Within DFT (r2SCAN), Gd1 Pd1 Zn1 (P-62m) is found to have an energy above hull (E_hull) of 10 meV/atom, a cohesive energy (E_coh) of 3.91 eV atom⁻¹, a density of states at the Fermi level of 0.64 per eV per atom, a band value of the electronic specific heat coefficient of 4.53 mJ/(mol K²) and a theoretical density of 9.17 g/cm3.
P1 Se2 Y3 (P-3m1) was studied in DFT (r2SCAN), where its energy above hull (E_hull) equals 19 meV/atom, its cohesive energy (E_coh) equals 5.50 eV atom⁻¹, its density of states at the Fermi level equals 0.39 per eV per atom, its band value of the electronic specific heat coefficient equals 5.52 mJ/(mol K²) and its theoretical density equals 5.34 g/cm3.
Within PET-OMat, harmonic, at constant volume, on a structure that the potential relaxed and DFT didn't, Cd1 Ho1 Mn1 O6 Sc1 (P2_1) is found to have a lattice specific heat C_v at 298 K (harmonic phonons, ML potential) of 198 J/(mol K).
Within DFT (r2SCAN), La4Zn (I4/mmm) is found to have an energy above hull (E_hull) of 0.0 meV/atom, a cohesive energy (E_coh) of 3.60 eV atom⁻¹, a density of states at the Fermi level of 0.88 per eV per atom, a band value of the electronic specific heat coefficient of 10.45 mJ/(mol K²) and a theoretical density of 6.12 g/cm3.
Within DFT (r2SCAN), Bi1 Ga3 (P6_3/mmc) is found to have an energy above hull (E_hull) of 207 meV/atom, a cohesive energy (E_coh) of 2.51 eV atom⁻¹, a density of states at the Fermi level of 0.40 per eV per atom, a band value of the electronic specific heat coefficient of 3.80 mJ/(mol K²), a theoretical density of 7.61 g/cm3 and a heat of formation with spin-orbit effects included of 0.201 eV atom⁻¹.
Within DFT (r2SCAN), La3ScO6 (R-3) is found to have a S_vib(50 K) of 16 J/(mol K), a S_vib(100 K) of 60 J/(mol K), a S_vib(200 K) of 156 J/(mol K), a S_vib(298 K) of 234 J/(mol K), a S_vib(600 K) of 393 J/(mol K) and a S_vib(1000 K) of 517 J/(mol K).
Within PBEsol+DMFT, NbS (P-6m2) is found to have a coefficient of the T-linear term in the electronic heat capacity of 3.698 mJ/(mol K²).
Hf6MnAs2 (P-62m) was studied in DFT (r2SCAN), where its energy above hull (E_hull) equals 43 meV/atom, its cohesive energy (E_coh) equals 5.86 eV atom⁻¹, its density of states at the Fermi level equals 0.46 per eV per atom, its band value of the electronic specific heat coefficient equals 9.81 mJ/(mol K²), its theoretical density equals 12.39 g/cm3 and its heat of formation with spin-orbit effects included equals -0.623 eV atom⁻¹.
Within PET-MAD, harmonic, on a structure that the potential relaxed and DFT didn't, N2 Ta1 Ti2 (Cmce) is found to have an upper-to-lower edge frequency ratio of the lowest phonon band gap (machine-learning potential, 1 if no gap) of 1.49, a zero-point energy from a machine-learned potential of 64.8 meV/atom and a harmonic lattice entropy at 298 K from ML force field phonons of 96.0 J/(mol K).
Within DFT (r2SCAN), Ca6 Pt1 Rh2 (Immm) is found to have an energy above hull (E_hull) of 71 meV/atom, a cohesive energy (E_coh) of 3.67 eV atom⁻¹, a density of states at the Fermi level of 0.56 per eV per atom, a band value of the electronic specific heat coefficient of 11.97 mJ/(mol K²), a theoretical density of 4.52 g/cm3 and a heat of formation with spin-orbit effects included of -0.426 eV atom⁻¹.
Cs3 F16 O2 P3 (P-1) (temperature: 300) was studied in PET-MAD, anharmonic (SCPH), at 300 K, on a structure that the potential relaxed and DFT didn't, where its lattice vibrational entropy at T = 300 K (SCPH, ML force field) equals 586 J/(mol K).
Within DFT (r2SCAN), Cu3 Y1 Zn2 (Cmmm) is found to have an energy above hull (E_hull) of 0.0 meV/atom, a cohesive energy (E_coh) of 3.42 eV atom⁻¹, a density of states at the Fermi level of 0.53 per eV per atom, a band value of the electronic specific heat coefficient of 7.56 mJ/(mol K²) and a theoretical density of 7.44 g/cm3.